Calculated properties

F-43m CdSe(110) on Cmcm BaPdS2(110), fit 2 by r2SCAN+rVV10 with HSE06 band edges → valence offset (film less substrate) -0.263 eV, conduction offset (film less substrate) -0.0747 eV
CdZnTe2(112) [zincblende (110)] grown on CdSnAs2(110), coincidence cell 2 by r2SCAN+rVV10 (remark: not checked against measurements) → valence offset (film less substrate) -0.04 eV, conduction offset (film less substrate) 1.08 eV
SiO2(100) [I-42d] grown on Ba3SiO5(112) by r2SCAN+rVV10 with HSE06 band edges → valence offset (film less substrate) -5.28 eV, conduction offset (film less substrate) -2.39 eV
P-4m2 InGaSb2(100) [zincblende (110)] on Pmn21 Ag3PS4(100) by r2SCAN+rVV10 with HSE06 band edges → valence offset (film less substrate) 1.22 eV, conduction offset (film less substrate) -0.968 eV